First-principles data

r2SCAN meta-GGA run on zirconium palladium silicide (Zr4PdSi4) in C2/m, no. 12 finished: volume of the unit cell (18 atoms) = 311.4 Å³